{"compound": "AsPSr₂Zn", "space_group": "Cmc2₁", "method": "r²SCAN+rVV10", "rms displacement at 298 K (As, a) [Å]": 0.084, "rms displacement at 298 K (As, b) [Å]": 0.094, "rms displacement at 298 K (As, c) [Å]": 0.117, "rms displacement at 298 K (P, a) [Å]": 0.085, "rms displacement at 298 K (P, b) [Å]": 0.112, "rms displacement at 298 K (P, c) [Å]": 0.091}
{"compound": "Ag₂CuIn₂", "space_group": "I4/mmm", "method": "HISS", "remark": "without LO-TO splitting", "top optical phonon [cm⁻¹]": 164}
{"compound": "Cu₂HgS₂SeSnTe", "space_group": "Cm", "method": "PBEsol", "elastic Debye temperature [K]": 214.3}
{"compound": "H₂O₄Pb₃", "space_group": "P-42₁c", "system": "gap: HSE06, wavelength: 589, thickness: 500", "method": "HSE06 (with r²SCAN's spin-orbit coupling added)", "computed band gap with spin-orbit coupling [eV]": 3.48, "computed excess of the least direct gap over the band gap with spin-orbit coupling [eV]": 0.18}
{"compound": "C₂H₈CdCl₂N₄S₂", "space_group": "Pmn2₁", "method": "r²SCAN + spin-orbit coupling", "valence spin splitting [meV]": 0.00, "conduction spin splitting [meV]": 0.00}
{"compound": "In2AlGaN3As", "space_group": "P3m1", "system": "2 + 2 superlattice", "method": "PBEsol", "density of states within about 0.4 eV of the Fermi level [states/eV per atom]": 0.085}
{"compound": "Co₂SbTe₂", "space_group": "P6₃/mmc", "method": "r²SCAN+rVV10", "electrons per atom (filled shells, Te 5s)": 1.9, "band centre from the Fermi level (filled shells, Te 5s) [eV]": -11.60, "electrons per atom (filled shells, Te 5p)": 4.1, "band centre from the Fermi level (filled shells, Te 5p) [eV]": -3.42}
{"compound": "Pt₂S₇Y₂", "space_group": "Fd-3m", "method": "r²SCAN", "bulk modulus [GPa]": 109}
{"compound": "In₂Pd₂Sr", "space_group": "P4/nmm", "method": "r²SCAN", "permittivity at 633 nm (ε1)": -12, "permittivity at 633 nm (ε2)": 9.6}
{"compound": "forsterite (Mg₂O₄Si)", "system": "free carriers (electrons)", "method": "r²SCAN + spin-orbit coupling", "Seebeck coefficient at 900 K (doping 1e+18 per cm³) [μV/K]": -528, "Seebeck coefficient at 900 K (doping 1e+19 per cm³) [μV/K]": -332, "Seebeck coefficient at 900 K (doping 1e+20 per cm³) [μV/K]": -152}
{"compound": "Co₃Ni₃Pd₂", "space_group": "P3m1", "system": "Fe dopant on a Ni site (site 2 of 3), x_Fe = 8.33%", "method": "MGGAC", "density of states within about 0.4 eV of the Fermi level [states/eV per atom]": 0.845, "spin polarisation near the Fermi level [%]": -66.36, "net spin moment of the cell [μB]": 36.77, "largest spin moment on one atom [μB]": 3.199}
{"compound": "Ga₁₁LaO₂₀Sr₂", "space_group": "Cm", "method": "r²SCAN", "shear modulus [GPa]": 52.9, "Young's modulus [GPa]": 138, "Poisson ratio": 0.30, "density [g/cm³]": 5.39, "hydrostatic bulk modulus [GPa]": 113, "universal anisotropy index": 0.53}
{"compound": "CrRh₆V", "space_group": "P-6m2", "method": "r²SCAN", "computed band gap [eV]": 0.0}
{"compound": "MgO₈Zn₇", "space_group": "P3m1", "system": "Cl dopant on an O site, 1b site (1/3, 2/3, 0.88), under the growth conditions most favorable for the defect", "method": "r²SCAN with HSE06 band edges", "remark": "further charges may be stable", "formation energy with Fermi level at valence band top (charge +1) [eV]": -1.76}
{"compound": "Al₄Ga₂N₃P₃", "space_group": "P3m1", "system": "Sn dopant on a P site (next to 4 Ga), substituted fraction x = 1/12", "method": "r²SCAN+rVV10", "computed gap between filled and empty levels [eV]": 0.000}
{"compound": "ScSe deposited on SiGe(110)", "method": "r²SCAN with HSE06 band edges", "remark": "this method failed its lab check", "electron barrier [eV]": 0.75, "hole barrier [eV]": 0.29}
{"compound": "AlB3P2Sb2", "space_group": "Cmm2", "system": "at 12 GPa", "method": "PBEsol", "lowest optical phonon at the zone centre (negative if imaginary) [cm⁻¹]": 80.01}
{"compound": "AlBBeMnO₆", "space_group": "P2₁/c", "method": "HSE06", "computed band gap [eV]": 3.1}
{"compound": "Ba₂O₈Sn₃", "space_group": "C2/m", "system": "N dopant on an O site, most favourable growth environment for this defect, position 4i, (x, y, z) = (0.09, 0, 0.4)", "method": "r²SCAN with HSE06 band edges", "formation energy with Fermi level in mid gap [eV]": 3.09}
{"compound": "VO(PO4)", "space_group": "P4/n", "system": "W on V's site", "method": "r²SCAN+rVV10 with HSE06 band edges", "remark": "further charges may be stable", "emission width at 300 K (hole capture at charge 0) [eV]": 0.65}
{"compound": "S₇SeSn₃Ti", "space_group": "R3m", "system": "uniaxially strained by -1% along [0001]", "method": "WC", "mean electron mass [electron masses]": 0.66}
{"compound": "CaCuSi₂", "space_group": "P2₁/m", "method": "r²SCAN", "resistivity times mean free path along worst axis [×10⁻¹⁶ Ω m²]": 104}
{"compound": "La₂MnSe₅Sn", "space_group": "Cmc2₁", "method": "r²SCAN+rVV10", "distance to the next valence band of its spin [eV]": 0.16}
{"compound": "BaCoCm₂O₅", "space_group": "Immm", "method": "r²SCAN+U", "field gradient Vzz (Ba) [×10²¹ V/m²]": -8.64, "field gradient's asymmetry (Ba)": 0.65, "quadrupole coupling size (Ba) [MHz]": 49.3, "highest NQR line (Ba) [MHz]": 26.4, "field gradient Vzz (Co) [×10²¹ V/m²]": 11.9, "field gradient's asymmetry (Co)": 0.36}